CaMg2Rh2 in P4/mbm
functional: r²SCAN
D(E_F): 0.30 per eV per atom

GeTe3 in Pmm2
functional: r2SCAN+rVV10
4s-projected electron count per Ge site in the occupied bands: 1.9
centre of gravity of the occupied Ge 4s states with respect to the Fermi energy: -7.70 eV
4p-projected electron count per Ge site in the occupied bands: 2.2
centre of gravity of the occupied Ge 4p states with respect to the Fermi energy: -3.58 eV
5s-projected electron count per Te site in the occupied bands: 1.9
centre of gravity of the occupied Te 5s states with respect to the Fermi energy: -11.64 eV

V2Co3Ni3 in Pmmm
functional: r²SCAN
ΔH_f: -0.11 eV atom⁻¹

Sr2Pd6AsTe in Pmmn
functional: r²SCAN
Sr 4d PDOS at E_F (states/eV/Sr atom): 0.24
Pd 4d PDOS at E_F (states/eV/Pd atom): 0.22
As 4s PDOS at E_F (states/eV/As atom): 0.034
As 4p PDOS at E_F (states/eV/As atom): 0.34
Te 5s PDOS at E_F (states/eV/Te atom): 0.049
Te 5p PDOS at E_F (states/eV/Te atom): 0.32

Ca2Pd4InGe3 in P-4m2
functional: r²SCAN
bulk modulus: 96 GPa

MgAu5In2 in I4/mmm
functional: r²SCAN
400–700 nm absorption cross section per volume of a sphere in water in the small-particle limit: 13 μm²/μm³
700–1350 nm absorption cross section per volume of a sphere in water in the small-particle limit: 2.2 μm²/μm³

Zr5Al4(10-10) surface in P63/mcm
functional: r²SCAN
WF: 4.46 eV

Y3Ti4O12 in Pnma
functional: r2SCAN+U
electron effective mass m_e* along the b direction: 2.3 m_0
electron effective mass along the c axis: 8.4 m_0
electron effective mass along a: 8.8 m_0

HfRuRhIn in P-43m, (111) in-plane biaxial strain of +3%
functional: GAM
E(ε) − E(0): 31.12 meV/atom
average in-plane stress (σ_xx + σ_yy)/2 (tensile > 0): 9.914 GPa

Al2CS in P-4m2
functional: r²SCAN
vibrational Helmholtz free energy at 50 K: 74 meV/atom
vibrational Helmholtz free energy at 100 K: 74 meV/atom
vibrational Helmholtz free energy at 200 K: 68 meV/atom
vibrational Helmholtz free energy at 298 K: 55 meV/atom
vibrational Helmholtz free energy at 600 K: -19 meV/atom
vibrational Helmholtz free energy at 1000 K: -171 meV/atom

Ba2Pt3AgGa4 in P-4m2
functional: r²SCAN
Ba-site V_zz: -1.84 ×10²¹ V/m²
asymmetry parameter of the electric field gradient at Ba: 0.68
absolute value of eQV_zz/h at the barium nucleus: 10.5 MHz
highest pure quadrupole resonance frequency of barium: 5.65 MHz
Ag-site V_zz: 10.8 ×10²¹ V/m²
asymmetry parameter of the electric field gradient at Ag: 0.00

MnFe2CoNi in Fmm2
functional: HSE12s
theoretical band gap E_g: 0.00 eV

La2TiO5(001)/ZnSe(110) stack
functional: r2SCAN+rVV10
interfacial work of separation: 1.14 J/m²
shortest interatomic distance across the interface: 1.92 Å
interfacial dipole: -1.86 eV

Li3CuSe2 in Ibam
functional: r²SCAN
ΔH_f: -1.07 eV atom⁻¹

monoclinic TaS3
functional: r2SCAN+rVV10
shear elastic modulus: 32 GPa
modulus of elasticity in tension: 79 GPa
lab value: TaS3 (orthorhombic, C2221): Young's modulus = 350 GPa (298 K, along chain axis, vibrating reed)

Sc2Se3 in Pnma, (001) in-plane biaxial strain of +4.5%
functional: SevenNet-0 (machine-learned potential)
E(ε) − E(0): 19.99 meV/atom
average in-plane stress (σ_xx + σ_yy)/2 (tensile > 0): 3.107 GPa

LiCuCO3 in P21/c, nitrogen substituting for oxygen (N_O), 4e Wyckoff site, (x, y, z) = (0.14, -0.0, 0.32)
functional: r2SCAN with HSE06 band edges
remark: further charges may be stable
zero-phonon transition energy for electron capture by the q = 0 defect: 2.11 eV
structural relaxation energy after a defect of charge 0 captures an electron: 0.51 eV
average phonon energy for electron capture in charge state 0: 108 meV
S (Huang–Rhys, lower bound) for e⁻ capture at q = 0: 4.7
classical barrier height E_b for radiationless electron capture at defect charge 0: 1.26 eV
luminescence band maximum for radiative capture of an electron by the defect with charge 0: 1.60 eV

BaFeNiP2 in Imm2, potassium substituting for barium (K_Ba), 1-in-6 replacement
functional: PBEsol+DMFT
largest persistent d-electron local moment in the paramagnet: 0.639 μ_B
max. instantaneous d moment: 1.828 μ_B

BN/In2Se3-oct heterobilayer
functional: r2SCAN+rVV10 with HSE06 band edges
remark: this method failed a lab check: barrier for holes
E_v(In2Se3-oct) - E_v(BN): -0.172 eV

LaBiSc2O6 in R3
functional: CAM-B3LYP+SOC
remark: without LO-TO splitting
highest Γ-point phonon frequency: 695 cm⁻¹

C12H10MnN2O6 in C2/c
functional: r2SCAN+rVV10
hull distance: 186 meV/atom
crystal binding energy relative to isolated atoms: 5.21 eV atom⁻¹
crystallographic density D_x: 1.96 g/cm³

ZnMnGa4S8 in P-4
functional: r2SCAN+rVV10
bulk modulus: 50 GPa

LaYPSe in R3m
functional: r2SCAN+rVV10
5d-projected electron count per La site in the occupied bands: 2.1
4f-projected electron count per La site in the occupied bands: 0.2
centre of gravity of the occupied La 4f states with respect to the Fermi energy: -2.51 eV
4d-projected electron count per Y site in the occupied bands: 2.0
3p-projected electron count per P site in the occupied bands: 3.9
centre of gravity of the occupied P 3p states with respect to the Fermi energy: -2.95 eV

TeO2 in Pmc21
functional: r2SCAN+rVV10
hull distance: 41 meV/atom
crystal binding energy relative to isolated atoms: 3.81 eV atom⁻¹
crystallographic density D_x: 5.87 g/cm³
formation energy with SOC: -1.062 eV atom⁻¹
lab value: TeO2 (P41212): cohesive energy = 3.57 eV per atom (heats of formation), formation enthalpy = -325.5 kJ/mol (298 K); TeO2 (paratellurite, P41212): density = 5.9 g/cm³ (single crystal, 293 K)